Compound  Symmetry  Functional  Result
BiH3  Pm-3m  DFT-LDA  volume of the unit cell (Z = 1) 70.59 Å³
Ni1 S1  #216  DFT-LDA  volume of the unit cell (8 atoms) 119.0 Å³
Cl1 Pt4 Sb3 Te1  #6  r²SCAN  volume of the unit cell 248.2 Å³; number of formula units Z 1
Cu1 Ni9 O10  #2  r²SCAN+U  volume of the unit cell 183.6 Å³; number of atoms in the cell 20
Ca2MgIn  Cmcm  r²SCAN  volume of the unit cell 480.5 Å³; number of formula units Z 4
Br4 Cs1 Li2 Tl1  #115  r²SCAN  volume of the unit cell (Z = 1) 244.0 Å³; volume per atom 30.50 Å³
Cs1 F3 Fe1  #15  r²SCAN+U  volume of the unit cell 368.8 Å³; number of atoms in the cell 20; volume per atom 18.44 Å³
CaLa2Sn2  P4/mbm  r²SCAN  volume of the unit cell 327.8 Å³; number of formula units Z 2; volume per atom 32.78 Å³